DFT results

Mn₃Co₂Ni₇ (Pmmm); PET-OMat-S (machine-learned potential); formation energy -0.08 eV/atom
In₃AlP₃Sb (Cm); r2SCAN; formation energy -0.36 eV/atom
Ag₂MnSnS₄ (I-4); PET-OMat-S (machine-learned potential); formation energy -0.37 eV/atom
ordered V₃Ge₀.₅Sn₀.₅ (Pm-3); HSE06 (remark: doubtful: it includes the strain energy of another functional's geometry); formation energy -0.27 eV/atom
V2ReC (P63/mmc); r2SCAN; formation energy -0.40 eV/atom
ordered Sn₀.₂₅Ge₀.₃₇₅Si₀.₃₇₅ (Cm); PET-OMat-S (machine-learned potential); formation energy 0.08 eV/atom
BiMgS2Br (C2/m); r2SCAN; formation energy -1.09 eV/atom
AuSn₄Sb (R-3m); PET-OMat-S (machine-learned potential); formation energy -0.02 eV/atom
W3Mo (Fm-3m); r2SCAN; formation energy -0.01 eV/atom
Sr₂Ta₂O₇ (Cmc2₁); r2SCAN; formation energy -3.33 eV/atom
Ba4AgTlI2 (P2/m); r2SCAN+rVV10; formation energy -0.97 eV/atom
MgAg₂Ga₈ (C2/m); r2SCAN; formation energy 0.07 eV/atom
Fe₃PtAs₄ (Pm); r2SCAN; formation energy -0.11 eV/atom
CaZn3O4 (Cm), P1 order with 46% unlike pairs; r2SCAN+rVV10 (remark: doubtful: it includes the strain energy of another functional's geometry); formation energy -2.01 eV/atom
YZn2Ge (P4/mmm); r2SCAN; formation energy -0.42 eV/atom
BiGaO3 (Pmc21); r2SCAN; formation energy -1.66 eV/atom